## Zr5Sn3P in P63/mcm, No. 193
DFT-LDA results
conventional cell volume: 360.9 Å³
number of atoms in the cell: 18

## Na5Mn6Pd12O36 in Cm, No. 8
r2SCAN+U results
unit cell volume: 1481 Å³
number of atoms in the cell: 118
volume per atom: 12.55 Å³